Computed values

Task: estimate the r2SCAN meta-GGA result for orthorhombic AIS.
Answer: cell volume 394.4 Å³ and number of atoms in the cell 16

Q: What does optB88-vdW give for SnBrI (P3m1)?
A: The cell volume is 116.2 Å³, the number of formula units Z is 1 and the volume per atom is 38.72 Å³.

Task: estimate the PET-OMat-S (machine-learned potential) result for Rb3SbSe4 (I-42m).
Answer: cell volume (Z = 2) 779.8 Å³ and volume per atom 48.74 Å³

Q: What does DFT (PBEsol) give for In3Ga2P2As3 (Cm)?
A: The cell volume is 494.8 Å³ and the number of atoms in the cell is 20.

Task: estimate the r2SCAN+D3(BJ) result for HgS₄Zn₃ (Cm, #8).
Answer: cell volume 331.6 Å³ and number of formula units Z 2

Task: estimate the DFT (PBE) result for Co₂Fe₃Y (P6/mmm, #191).
Answer: cell volume (6 atoms) 86.52 Å³

Task: estimate the HISS+SOC result for Al₄In₃Sb₇ (R3m, #160).
Answer: cell volume (hexagonal axes) 1311 Å³, number of formula units Z 3 and volume per atom 31.21 Å³

Q: What does DFT (PBEsol) give for CaCoIn (Pnma, #62)?
A: The cell volume (12 atoms) is 240.8 Å³ and the volume per atom is 20.06 Å³.

Q: What does r2SCAN+U give for F₄MgMn (P2₁/c, #14)?
A: The cell volume (12 atoms) is 143.5 Å³ and the volume per atom is 11.96 Å³.

Q: What does DFT (PBEsol) give for Ni2PdZn3 (P4/mmm)?
A: The cell volume is 73.35 Å³ and the number of atoms in the cell is 6.

Q: What does MACE-MPA-0+D3(BJ) (machine-learned potential) give for O₆Si₂Sn (C222, #21)?
A: The cell volume is 292.2 Å³ and the number of formula units Z is 2.

Q: What does PET-OMAD-S (machine-learned potential) give for tantalum diboride (TaB₂) (Pmmn, #59)?
A: The cell volume (Z = 2) is 61.32 Å³.

Q: What does r2SCAN+D4 give for tungsten(VI) oxytetrachloride (WOCl₄) (I4, #79)?
A: The cell volume is 285.7 Å³, the number of formula units Z is 2 and the volume per atom is 23.81 Å³.

Q: What does r2SCAN+rVV10 give for Pd2AgAs (Fm-3m)?
A: The cell volume is 251.4 Å³ and the number of formula units Z is 4.

Q: What does SevenNet-l3i5 (machine-learned potential) give for As₂AuBa (Cmcm, #63)?
A: The cell volume is 413.1 Å³ and the number of atoms in the cell is 16.

Task: estimate the r2SCAN meta-GGA result for CsRhPd4As3 (Cmcm).
Answer: cell volume 694.4 Å³ and number of formula units Z 4

Task: estimate the EAM (force field) result for NiCo (P2/m).
Answer: cell volume 132.3 Å³ and number of formula units Z 6

Q: What does r2SCAN meta-GGA give for Th3CoAl3Si2 (P-62m)?
A: The cell volume is 186.5 Å³, the number of formula units Z is 1 and the volume per atom is 20.72 Å³.

Q: What does r2SCAN meta-GGA give for Bi₄O₁₂Si₂Ti (I-42d, #122)?
A: The cell volume is 1150 Å³ and the number of formula units Z is 4.

Q: What does SG4 give for GeMgS₃ (Pnma, #62)?
A: The cell volume is 356.1 Å³ and the number of atoms in the cell is 20.

Task: estimate the optB88-vdW result for SrPbCl4 (P4/mmm).
Answer: cell volume (Z = 1) 174.0 Å³

Q: What does DFT (PBEsol) give for AlMg₄Se₅ (I4/mmm, #139)?
A: The cell volume is 402.9 Å³ and the number of atoms in the cell is 20.

Task: estimate the r2SCAN meta-GGA result for Ti2CrB6 (P6/mmm).
Answer: cell volume (9 atoms) 74.52 Å³

Task: estimate the r2SCAN meta-GGA result for Zr2O (P-3m1).
Answer: cell volume (3 atoms) 48.21 Å³